Calculated properties

W2TaS4 (C2/m) | PET-OMat-S (machine-learned potential) | lowest optical phonon at the zone centre (negative if imaginary): 111.4 cm⁻¹
CoIn3 (P42/mnm) | DFT-r2SCAN | mean interband ε2 from 800 to 2500 nm: 22
Co4IrHf (F-43m) | DFT-PBEsol | density of states within about 0.2 eV of the Fermi level: 1.236 states/eV per atom | spin polarisation near the Fermi level: -65.30 % | shear modulus (Hill average): 100.2 GPa | Young's modulus (Hill average): 264.3 GPa | elastic constant C11: 366.6 GPa | elastic constant C12: 181.7 GPa
aluminum molybdate (R-3c) | DFT-r2SCAN | net magnetic moment: 0.0 μB/atom
Ho5Ir3 (P63/mcm) | DFT-r2SCAN | states at Fermi level with spin-orbit coupling: 0.57 per eV per atom
CdGaInO4 (R3m) | DFT-PBEsol | density: 6.692 g/cm³ | mean distance to the nearest neighbour: 2.040 Å | lattice constant a: 3.383 Å | lattice constant c: 27.11 Å | mean distance from the Cd site to its 4 nearest neighbours: 2.159 Å
GaGe2Sb (Pmma), start: HSE06 | G0W0 from HSE06 with spin-orbit coupling | margin of the class by G0W0: 0.56 eV | inversion energy by G0W0 (negative if inverted): -0.56 eV | lasting inversion energy by G0W0: -0.56 eV
MgSn2O10P2 (Fdd2) | DFT-r2SCAN | electron density of states mass: 0.44 m_e | effective density of conduction states at 300 K: 7.3e+18 per cm³ | distance to the next conduction band: 1.66 eV | hole mass: 14 m_e | hole density of states mass: 10 m_e | effective density of valence states at 300 K: 8.5e+20 per cm³
ZrAg4S4 (I-42m) | r2SCAN shifted to the HSE06 gap | refractive index at long wavelengths: 2.49 | electronic permittivity: 6.21 | refractive index at 589 nm: 2.67 | birefringence at long wavelengths: 0.067 | birefringence at 589 nm: 0.070 | onset of direct absorption at 1 per μm: 2.88 eV
PtNa2H2F8 (C2/m) | DFT-r2SCAN | electron density of states mass: 6.7 m_e | effective density of conduction states at 300 K: 4.4e+20 per cm³ | distance to the next conduction band: 0.21 eV | hole density of states mass: 36 m_e | effective density of valence states at 300 K: 5.4e+21 per cm³ | distance to the next valence band: 0.06 eV
hexagonal yttrium indium oxide (P6_3cm), In 3d core level, reference: indium, in space group 139 | DFT-r2SCAN | binding energy from the valence band top: 442.60 eV | binding energy shift: -1.30 eV | initial state part of the shift: -3.01 eV | screening part of the shift: 1.71 eV
Y2SeBr2 (R-3m) | r2SCAN+rVV10 | width of hyperbolic range: 1.38 eV | mean interband ε2 from 800 to 2500 nm: 5.0